CrRuAs2 (Pmn21) by DFT (r2SCAN) -> quadrupole coupling size (Ru) 22.0 MHz, highest NQR line (Ru) 5.82 MHz
ZnMgCsCl5 (C2/c, no. 15) by r2SCAN+rVV10 -> quadrupole coupling size (Mg) 8.64 MHz, highest NQR line (Mg) 2.30 MHz, field gradient Vzz (Zn) -0.97 ×10²¹ V/m², field gradient's asymmetry (Zn) 0.57, quadrupole coupling size (Zn) 2.85 MHz, highest NQR line (Zn) 0.810 MHz
UKBS4 (P2_1/m, no. 11) by DFT (r2SCAN) -> quadrupole coupling size (B) 0.262 MHz, highest NQR line (B) 0.136 MHz
KDy(C2O4)(SO4)·H2O (P2_1/c, no. 14) by r2SCAN+rVV10 -> quadrupole coupling size (S) 2.44 MHz, highest NQR line (S) 1.32 MHz
Ni9Mg2La (R-3m, no. 166) by DFT (r2SCAN) -> quadrupole coupling size (Mg) 0.327 MHz, highest NQR line (Mg) 0.098 MHz
InCuSeS (Cc, no. 9) by DFT (r2SCAN) -> quadrupole coupling size (S) 10.0 MHz, highest NQR line (S) 5.46 MHz
In3Sc2La (P4/mmm, no. 123) by DFT (r2SCAN) -> quadrupole coupling size (Sc) 1.25 MHz, highest NQR line (Sc) 0.269 MHz